crystal; symmetry; system; method; computed band gap [eV]; measured
rhombohedral Lu2GeBr2; R-3m, #166; -; HSE06; 0.52; -
akimotoite (MgSiO3); -; -; SCAN; 7.11; MgSiO3 (enstatite, Pbca): band gap 8.8 eV (300 K, normal-incidence specular reflectance)
orthorhombic RhSc2Si; Amm2, #38; -; r2SCAN; 0.00; -
monoclinic Pt2PdGe4; C2/m, #12; -; r2SCAN; 0.00; -
Bi2TiO5; Cmc21; -; DD-RSH-CAM with spin-orbit coupling; 4.41; -
triclinic C5H4N2O3Se2; P-1, #2; at p = 2 GPa; HSE06+D3; 2.90; -
Tl2GeSe3; P-1; -; HSE06; 1.76; band gap 1.7 eV (triclinic)
monoclinic Sn2MgI6; C2/m, #12; -; M06-SX; 2.93; -
scheelite-type MoPbO4; -; structure from r2SCAN relaxation; PBEsol with its own U and V; 3.20; -
hexagonal ordered Li3As0.5Sb0.5 (11-20); P-6m2, #187; film thickness 6.7 Å; HSE06; 1.48; -
tetragonal Sn2CuPdHf; I-4m2, #119; -; HSE12s+SOC; 0.00; -
rhombohedral ordered Sn1.5GeSi0.5N4; R3m, #160; +0.5% [1-100] uniaxial strain; GLLB-SC; 1.82; -